{"compound": "orthorhombic Nb3Zr", "space_group": "#67", "method": "DFT (r2SCAN)", "net magnetization [μB/atom]": 0.0}
{"compound": "rhombohedral CuO2Sm", "space_group": "#166", "method": "r2SCAN+rVV10", "remark": "4f moments left out", "net magnetization [μB/atom]": 0.0}
{"compound": "orthorhombic As2Cs2CuO7", "space_group": "#44", "method": "DFT (r2SCAN)", "net magnetization [μB/atom]": 0.0}
{"compound": "tetragonal Cs2SnSrTe4", "space_group": "#121", "method": "r2SCAN+rVV10", "net magnetization [μB/atom]": 0.0}
{"compound": "ScHfN2", "space_group": "I41/amd", "method": "DFT (PBEsol)", "net magnetization [μB/atom]": 0.0}
{"compound": "triclinic MoRe2S4", "space_group": "#2", "method": "DFT (r2SCAN)", "net magnetization [μB/atom]": 0.0}
{"compound": "Rb2Cr3Te4", "space_group": "Ibam", "method": "r2SCAN+rVV10", "net magnetization [μB/atom]": 1.3}
{"compound": "MgMnAu2", "space_group": "Fm-3m", "method": "DFT (r2SCAN)", "remark": "the magnetic order is undecided", "net magnetization [μB/atom]": 1.1}